Computed values

compound; space group; method; remark; Pugh ratio (K/G); P-wave velocity V_P [km/s]; transverse elastic wave velocity v_t [km/s]; Debye-averaged speed of sound [km/s]; Debye temperature θ_D [K]; minimal lattice thermal conductivity (k_min) [W/(m·K)]
C4H24B2MgN4; P21212, #18; r²SCAN+rVV10; -; 2.11; 4.91; 2.64; 2.95; 449; 1.5
CaMnRhGe2; I-4m2, #119; DFT (r2SCAN); metallic, and in good metals electrons carry most of the heat; 1.91; 5.04; 2.80; 3.12; 354; 0.86
Nb2In5; P4/mbm; DFT (r2SCAN); metallic, and in good metals electrons carry most of the heat; 1.62; 4.68; 2.73; 3.02; 323; 0.73
C15H13F; Cc; r²SCAN+rVV10; -; 2.84; 3.56; 1.74; 1.96; 279; 0.90